## tetragonal CoAlRuCu (I4/mmm)
PBEsol results
remark: doubtful: the cell and its end members may not have kept one structure
enthalpy of mixing ΔH_mix from the P4/mmm end members CoRu2Cu and CoAl2Cu: -62.12 meV atom⁻¹